* ordered HfS1.5Te0.5 [C2/m], 2D sheet, 2-layer slab: HISS+SOC computed bandgap energy 0.7 eV
* (001) CdGeAsP surface [I2_12_12_1], terminated by half a layer of As over CdGe: DFT-r2SCAN specific surface energy 0.7 J/m^2
* CoNi2 [Immm]: DFT-r2SCAN (remark: 63% if the elements aren't told apart) proportion of the equilibrium particle surface occupied by the dominant facet type 33 %
* ScAu3 [I4/mmm]: DFT-r2SCAN scandium electric field gradient (V_zz) 0.84 ×10²¹ V/m², EFG asymmetry parameter η at the Sc site 0.00, Sc quadrupolar coupling constant C_Q (absolute value) 4.45 MHz, max. NQR freq. (Sc) 0.953 MHz